First-principles data

## Ca$_{2}$IrZn (Amm2)
r2SCAN meta-GGA results
reflectance at 450 nm: 48 %
reflectance at 550 nm: 52 %
reflectance at 633 nm: 54 %
reflectance at 650 nm: 55 %

## MgCrSe$_{2}$ (P4/mmm)
r2SCAN meta-GGA results
reflectance at 450 nm: 18 %
reflectance at 550 nm: 14 %
reflectance at 633 nm: 7 %
reflectance at 650 nm: 6 %

## SrMg$_{9}$Ga$_{3}$ (C2/m)
r2SCAN meta-GGA results
reflectance at 450 nm: 77 %
reflectance at 550 nm: 77 %
reflectance at 633 nm: 78 %
reflectance at 650 nm: 78 %

## CaAgO$_{2}$ (Cmmm)
r2SCAN meta-GGA results
reflectance at 450 nm: 29 %
reflectance at 550 nm: 37 %
reflectance at 633 nm: 47 %
reflectance at 650 nm: 49 %